Computed values

crystal, space group, experiment, theory, lattice specific heat at 298 K in the harmonic approximation (r2SCAN) [J/(mol K)]
Na2ZnNiO4 (sodium zinc nickel oxide), P2/c, -, "r²SCAN, harmonic, at constant volume", 156.0
RbSrCaCl5 (rubidium strontium calcium chloride), Ima2, -, "r²SCAN+rVV10, harmonic, at constant volume", 191.2
Ag2Na2Br3Cl, P4/mmm, -, "r²SCAN, harmonic, at constant volume", 194.4
nevskite (BiSe), P-3m1, heat capacity 55.5 J/(mol K) (298.15 K), "r²SCAN+rVV10, harmonic, at constant volume", 48.8
TlScSe2 (thallium scandium selenide), R-3m, -, "r²SCAN+rVV10, harmonic, at constant volume", 96.0